DFT results

According to r2SCAN, tetragonal CNYZr (space group P4/mmm) has a cell volume of 55.36 Å³ and a number of atoms in the cell of 4.
According to PBE+D3(BJ), TiSnS3Se (space group P3m1) has a cell volume (Z = 1) of 124.5 Å³.
At the r2SCAN level, TiTaGe2 (space group P4/mmm) shows a cell volume of 64.83 Å³ and a number of atoms in the cell of 4.
At the PET-MAD-S 1.6 (machine-learned potential) level, In2GaAl2Sb5 (space group Cm) shows a cell volume of 629.0 Å³, a number of formula units Z of 2 and a volume per atom of 31.45 Å³.
According to r²SCAN+rVV10, monoclinic CdCl2O5V2 (space group P2_1/m) has a cell volume of 335.4 Å³ and a number of formula units Z of 2.
At the PBE level, monoclinic MgO3Zn2 (space group Cm) shows a cell volume (24 atoms) of 299.6 Å³.
According to rigid-ion Morse (force field), tetragonal GeO4Si (space group I4_1md) has a cell volume (24 atoms) of 213.5 Å³ and a volume per atom of 8.894 Å³.
According to PBE+U, Eu4PdIn12 (space group Im-3m) has a cell volume (34 atoms) of 914.3 Å³.
According to PBEsol, rhombohedral As5B2Ga2In (space group R3m) has a cell volume (hexagonal axes, Z = 3) of 596.9 Å³ and a volume per atom of 19.90 Å³.
At the PET-MAD-S 1.6 (machine-learned potential) level, Ba3Ge4 (space group Immm) shows a cell volume of 429.1 Å³ and a number of formula units Z of 2.
According to MACE-MPA-0 (machine-learned potential), Ce2CuO4 (space group I4/mmm) has a cell volume of 188.0 Å³ and a number of atoms in the cell of 14.
At the MACE-MPA-0 (machine-learned potential) level, CoPtNi2Si4 (space group Pm) shows a cell volume of 102.4 Å³ and a number of formula units Z of 1.
At the PBEsol level, ZnHg2SSe2 (space group Cmc21) shows a cell volume (24 atoms) of 605.1 Å³.
At the r2SCAN level, triclinic GeSi5TaTi2 (space group P1) shows a cell volume of 129.6 Å³ and a number of formula units Z of 1.
At the PBE+U level, monoclinic F11FeHf2Li (space group C2/m) shows a cell volume (30 atoms) of 419.7 Å³ and a volume per atom of 13.99 Å³.
At the WC level, cubic AsCa6NSb2 (space group Fm-3m) shows a cell volume of 1061 Å³, a number of atoms in the cell of 40 and a volume per atom of 26.53 Å³.